tetragonal ZnPd5Sb in P4/mmm, No. 123 | DFT-r2SCAN | E above hull: 35 meV/atom | cohesive energy per atom: 3.92 eV atom⁻¹ | DOS(EF): 0.31 per eV per atom | band-structure Sommerfeld coefficient γ_band: 5.11 mJ/(mol K²) | theoretical density: 10.36 g/cc | formation energy per atom including spin-orbit coupling: -0.409 eV atom⁻¹